Computed values

Within PBEsol, BaLaHf₂O₅ in P4/mmm is found to have a volume of the unit cell (9 atoms) of 132.8 Å³. LaAgSb2 in P4/nmm was studied in MS2, where its volume of the unit cell equals 207.0 Å³, its number of formula units Z equals 2 and its volume per atom equals 25.88 Å³. Ga2AlNAs2 in Cm was studied in r2SCAN+D3(BJ)-ATM, where its volume of the unit cell equals 223.9 Å³ and its number of formula units Z equals 2. Zr₃O in R3̄c was studied in r²SCAN, where its volume of the unit cell (hexagonal axes, Z = 6) equals 432.0 Å³. Within PBEsol, SnGeSi₁₄ in P4̄2m is found to have a volume of the unit cell of 336.3 Å³ and a number of formula units Z of 1. Within r²SCAN, BaRhAl₆ in P4/mmm is found to have a volume of the unit cell (8 atoms) of 163.7 Å³. Li₆CSe in P6̄m2 was studied in PBE, where its volume of the unit cell (Z = 1) equals 107.0 Å³. Within r²SCAN, AuGaO2 in R-3m is found to have a volume of the unit cell (hexagonal axes, Z = 3) of 144.3 Å³ and a volume per atom of 12.03 Å³.